When BeGeAs2 (I-42d, #122) (temperature: 300, mass of: Ge, mass: 118.7) is calculated with Boltzmann equation in r2SCAN, with Ge's mass set to 118.7, the coherence fraction κ_C/(κ_P + κ_C) at 300 K from r2SCAN BTE calculations with one element's mass modified is 0.30 %, the four-phonon contribution to the total scattering rate of heat-carrying phonons at 300 K with one element's mass modified (BTE, r2SCAN) is 6.6 %, the mean free path above which phonons carry half of the heat at 300 K (Boltzmann transport equation, r²SCAN, altered mass for one element) is 305.8 nm, the a-axis lattice thermal conductivity κ_lat at 300 K with mass substitution on one element (r2SCAN, phonon BTE) is 37.20 W/(m K), the κ_L along b at 300 K (r2SCAN, phonon BTE, modified mass for one element) is 37.20 W/(m K) and the κ_L along c at 300 K (r2SCAN BTE, mass of one atomic species changed) is 35.51 W/(m K).
When ordered Mg0.5Zn0.5S (P-4m2, #115) (temperature: 300, grain: 20, mass of: Zn, mass: 24.3) is calculated with Boltzmann equation in r2SCAN+rVV10, with Zn's mass set to 24.3, the coherence fraction κ_C/(κ_P + κ_C) at 300 K from r2SCAN BTE calculations with one element's mass modified is 0.31 %, the four-phonon contribution to the total scattering rate of heat-carrying phonons at 300 K with one element's mass modified (BTE, r2SCAN) is 13.3 %, the mean free path above which phonons carry half of the heat at 300 K (Boltzmann transport equation, r²SCAN, altered mass for one element) is 82.4 nm, the a-axis lattice thermal conductivity κ_lat at 300 K with mass substitution on one element (r2SCAN, phonon BTE) is 35.43 W/(m K), the κ_L along b at 300 K (r2SCAN, phonon BTE, modified mass for one element) is 35.43 W/(m K) and the κ_L along c at 300 K (r2SCAN BTE, mass of one atomic species changed) is 31.23 W/(m K).